Simulation summary

| compound | space group | case | method | result |
|---|---|---|---|---|
| TlCuHfSe3 | Cmcm | - | r2SCAN meta-GGA | bulk over shear modulus 1.75; longitudinal sound speed 3.05 km/s; transverse sound speed 1.74 km/s; mean sound speed 1.93 km/s; Debye temperature 200 K; minimum lattice thermal conductivity 0.44 W/(m K) |
| Ti2Fe2CoRhGa2 | P-4m2 | - | r2SCAN meta-GGA | quadrupole coupling size (Ga) 2.63 MHz; highest NQR line (Ga) 1.49 MHz |
| Ti4Ir3Cu | Fmmm | - | r2SCAN meta-GGA | wavelength (dip in reflectance) 480 nm; reflectance (dip in reflectance) 44 % |
| (100) PdAl₃ surface | Pnma | 16.8 Å thin film | BEEF-vdW | calculated band gap 0.00 eV |
| SrCu₄P₂ | R3̄m | - | PET-MAD-S 1.6 (machine-learned potential) | volume 15.7 Å³ per atom |
| Ca₃HgF₈ | Pm3̄m | - | r2SCAN meta-GGA | formation energy -3.60 eV per atom |
| MnCoPtNi | Pmmm | +0.75% (001) biaxial strain | MVS | density of states within about 0.2 eV of the Fermi level 0.931 states/eV per atom; mean Fermi velocity 3.269 10⁵ m/s; spin polarisation near the Fermi level -65.40 %; largest spin moment on one atom 3.696 μB |
| Sr₃Si₂As₄ | C2/c | CB electrons | r2SCAN + spin-orbit coupling | highest power factor over relaxation time (300 K) 9.0 ×10¹⁰ W/(m K² s); highest power factor over relaxation time (600 K) 25 ×10¹⁰ W/(m K² s); highest power factor over relaxation time (900 K) 39 ×10¹⁰ W/(m K² s) |